Simulation summary

CuHgAlTe3 (space group P2221, orthorhombic), temperature: 300; DFT-r2SCAN; lattice thermal conductivity in its best direction at 300 K by the Boltzmann equation in r2SCAN: 0.88 W/(m K); mean lattice thermal conductivity with one isotope of each element at 300 K by the Boltzmann equation in r2SCAN: 0.68 W/(m K); share of the heat-carrying phonons' scattering that is by four-phonon collisions in r2SCAN at 300 K: 32 %; free path beyond which half of the heat is carried at 300 K by the Boltzmann equation in r2SCAN: 6.8 nm; lattice thermal conductivity along a at 300 K by the Boltzmann equation in r2SCAN: 0.26 W/(m K); lattice thermal conductivity along b at 300 K by the Boltzmann equation in r2SCAN: 0.88 W/(m K)
schafarzikite-type MgSb2O4, temperature: 300; DFT-r2SCAN; lattice thermal conductivity in its best direction at 300 K by the Boltzmann equation in r2SCAN: 6.45 W/(m K); mean lattice thermal conductivity with one isotope of each element at 300 K by the Boltzmann equation in r2SCAN: 4.58 W/(m K); share of the heat-carrying phonons' scattering that is by four-phonon collisions at 300 K by the Boltzmann equation in r2SCAN: 16.1 %; free path beyond which half of the heat is carried at 300 K by the Boltzmann equation in r2SCAN: 29.6 nm; lattice thermal conductivity along a at 300 K by the Boltzmann equation in r2SCAN: 3.54 W/(m K); lattice thermal conductivity along b at 300 K by the Boltzmann equation in r2SCAN: 3.54 W/(m K)